formula & space group & method & result \\
\hline
Pu4Sb2AsN2 & C2/m, monoclinic & r2SCAN & Sb 5p electron count per atom (filled states) 3.3; normalized first moment of the occupied Sb 5p projected density of states about E_F -1.71 eV; As 4s electron count per atom (filled states) 1.3; normalized first moment of the occupied As 4s projected density of states about E_F -10.40 eV; As 4p electron count per atom (filled states) 3.4; normalized first moment of the occupied As 4p projected density of states about E_F -2.36 eV \\
Zr5AlSn3 & P6_3/mcm, hexagonal & r2SCAN & Zr 4d electron count per atom (filled states) 3.2; normalized first moment of the occupied Zr 4d projected density of states about E_F -1.63 eV; Al 3p electron count per atom (filled states) 2.1; normalized first moment of the occupied Al 3p projected density of states about E_F -2.59 eV; Sn 5s electron count per atom (filled states) 1.3; normalized first moment of the occupied Sn 5s projected density of states about E_F -7.71 eV \\
Fe5B6 & Cmmm, orthorhombic & r2SCAN & Fe 3d electron count per atom (filled states) 6.7; normalized first moment of the occupied Fe 3d projected density of states about E_F -3.18 eV; B 2p electron count per atom (filled states) 2.7; normalized first moment of the occupied B 2p projected density of states about E_F -6.12 eV \\
Y3FeIn2Al3 & P-62m, hexagonal & r2SCAN & Y 4d electron count per atom (filled states) 2.1; normalized first moment of the occupied Y 4d projected density of states about E_F -1.99 eV; Fe 3d electron count per atom (filled states) 6.7; normalized first moment of the occupied Fe 3d projected density of states about E_F -2.35 eV; In 5s electron count per atom (filled states) 1.0; normalized first moment of the occupied In 5s projected density of states about E_F -6.07 eV \\
SrMn3Ge2 & P63/mmc & r2SCAN & Mn 3d electron count per atom (filled states) 5.6; normalized first moment of the occupied Mn 3d projected density of states about E_F -3.38 eV; Ge 4s electron count per atom (filled states) 1.6; normalized first moment of the occupied Ge 4s projected density of states about E_F -8.77 eV; Ge 4p electron count per atom (filled states) 3.8; normalized first moment of the occupied Ge 4p projected density of states about E_F -2.67 eV \\
delafossite LuAgO2 & R-3m & r2SCAN & Ag 4d electron count per atom (filled states) 9.7; occupied Ag 4d band center relative to the valence band maximum -2.68 eV; Lu 5d electron count per atom (filled states) 1.2; occupied Lu 5d band center relative to the valence band maximum -3.23 eV; Lu 4f electron count per atom (filled states) 14; occupied Lu 4f band center relative to the valence band maximum -2.20 eV \\
CsKGeTe3 & P-1, triclinic & r2SCAN+rVV10 & Ge 4p electron count per atom (filled states) 2.5; Te 5s electron count per atom (filled states) 1.8; occupied Te 5s band center relative to the valence band maximum -9.98 eV; Te 5p electron count per atom (filled states) 4.6; occupied Te 5p band center relative to the valence band maximum -1.30 eV \\
SrCa2Pt2 & Cmc2_1, orthorhombic & r2SCAN & Pt 5d electron count per atom (filled states) 9.5; normalized first moment of the occupied Pt 5d projected density of states about E_F -2.87 eV \\